First-principles data

Q: What does r²SCAN give for a-Se-Ge-Si (25 at.% Ge and 22 at.% Si, balance Se) (remark: a learned potential made the glass)?
A: The low-frequency dielectric constant is 12.142.